First-principles data

At the r2SCAN meta-GGA level, YCo4Al [P-6m2, hexagonal] shows a heat of formation of -0.2 eV per atom.

According to r2SCAN with spin–orbit coupling, free holes in Mg2Sn3O8 [P63mc, hexagonal] (remark: The holes are so heavy that they may hop rather than move in bands, which the calculation assumes) has a thermoelectric power (TEP) at 900 K with doping of 1e+18 per cubic centimetre of 885 μV/K, a thermoelectric power (TEP) at 900 K with doping of 1e+19 per cubic centimetre of 687 μV/K, a thermoelectric power (TEP) at 900 K with doping of 1e+20 per cubic centimetre of 489 μV/K and a thermoelectric power (TEP) at 900 K with doping of 1e+21 per cubic centimetre of 291 μV/K.

At the r2SCAN+rVV10 level, a-Ge40As10Te43S7 (remark: a learned potential made the glass; this method failed its lab check; its conductivities tend to be low) shows an Allen-Feldman thermal conductivity at room temperature of 0.150 W m⁻¹ K⁻¹ and a thermal diffusivity α at room temperature of 0.114 mm²/s.

At the r2SCAN+rVV10 shifted to the HSE06 gap level, CsKZn2Sb2 [P-3m1, trigonal] shows a calculated absorption threshold measured from the band-gap energy of 0.04 eV, a lowest photon energy with direct absorption coefficient α_dir ≥ 10 μm⁻¹ of 1.59 eV and a photovoltaic efficiency limit of a 0.5 μm film from direct optical transitions of 31.8 %.

At the r2SCAN meta-GGA level, HfCoRh2 [P4/mmm] shows a 5d-projected electron count per Hf site in the occupied bands of 3.0, an occupied Hf 5d band centre relative to E_F of -3.03 eV, a 3d-projected electron count per Co site in the occupied bands of 7.5, an occupied Co 3d band centre relative to E_F of -2.64 eV, a 4d-projected electron count per Rh site in the occupied bands of 8.4 and an occupied Rh 4d band centre relative to E_F of -2.67 eV.

According to optPBE-vdW, NbV2P [Cmcm, orthorhombic] (remark: doubtful: it includes the strain energy of another functional's geometry) has a heat of formation of -0.7 eV per atom.

According to r2SCAN+rVV10, PbTcI6 [C2/m, monoclinic] has a DOS effective mass m_d* of the conduction band of 6.4 mₑ, a 300 K effective density of conduction-band states N_C of 4.1e+20 cm^-3, an energy separation to the next conduction band of the same spin of 0.00 eV, a hole effective mass of 1.1 mₑ, a m_dh* of 1.6 mₑ and a VB effective density of states at room temperature of 5.3e+19 cm^-3.

According to r2SCAN+D3(BJ), Cs2KNaOI2 [Immm, orthorhombic] has a heat of formation of -1.6 eV per atom.

According to r2SCAN+rVV10, a La (0001) [P63/mmc]/ZnSe2 (100) [Pa-3] junction (remark: this method failed a lab check: work of separation) has a separation work of 4.13 J m-2.

At the HISS+SOC level, the (1 0 0) surface plane of In3NSb2 [I-4m2, tetragonal] (6.3 Å film) (remark: doubtful: the k-points may have missed a band edge, or a crossing of bands) shows a CBM depth below vacuum of 4.4 eV.

At the r2SCAN meta-GGA level, α-Zn2V2O7 [C2/c, monoclinic] (+2% biaxial strain in the (001) plane) (remark: without LO-TO splitting) shows a top zone-centre optical mode of 971 cm⁻¹.

At the r2SCAN with HSE06 band edges level, Ru on Si's site in 3C-SiC [F-43m] (in the growth that favours it most) shows a defect formation energy of the +2 charge state for E_F at the valence band edge of 2.78 eV, a defect formation energy of the +1 charge state for E_F at the valence band edge of 3.15 eV, a defect formation energy of the 0 charge state for E_F at the valence band edge of 4.19 eV and a defect formation energy of the -1 charge state for E_F at the valence band edge of 6.96 eV.

According to DFT (PBEsol), Ge3Si [P-6m2, hexagonal] has a lowest q = 0 optical phonon frequency ν_opt (minus sign if imaginary) of 49.34 cm⁻¹, an average lattice thermal conductivity at room temperature of 37.10 W m⁻¹ K⁻¹, a κ_L (⊥ c, 300 K) of 42.18 W m⁻¹ K⁻¹ and a κ_l,avg (300 K, no isotope scattering) of 41.22 W m⁻¹ K⁻¹.

At the r2SCAN meta-GGA level, LaHfTa3O11 [C2, monoclinic] shows a bulk/shear modulus ratio of 2.66, a longitudinal sound velocity of 5.75 km s⁻¹, a shear sound velocity of 2.88 km s⁻¹, a mean acoustic wave velocity of 3.23 km s⁻¹, a Debye characteristic temperature of 406 K and a minimum lattice contribution to the thermal conductivity of 1.1 W m⁻¹ K⁻¹.

At the r2SCAN meta-GGA level, the (10-11) surface of LaGaTeO6 [P-31c] (ending in half a plane of La over O) shows a Δz of surface La (positive away from the slab center) of -0.35 angstrom.

According to r2SCAN+rVV10, Tl2AgU2Se6 [C2/m, monoclinic] has an EFG tensor eigenvalue V_zz for Tl of -6.39 ×10²¹ V/m², an EFG tensor eigenvalue V_zz for Ag of -2.45 ×10²¹ V/m² and an EFG asymmetry parameter η at the Ag site of 0.78.